crystal, space group, functional, result
C6H8ClN3O2, P2_1/c, r²SCAN+rVV10, mean Bader atomic volume of carbon 8.1 Å³; mean Bader atomic volume of hydrogen 5.7 Å³; mean Bader atomic volume of oxygen 15.7 Å³; mean Bader atomic volume of nitrogen 11.4 Å³; mean Bader atomic volume of chlorine 29.1 Å³
Cd2AsBr, I-42d, r²SCAN+rVV10, mean Bader atomic volume of cadmium 25.0 Å³; mean Bader atomic volume of arsenic 34.0 Å³; mean Bader atomic volume of bromine 38.4 Å³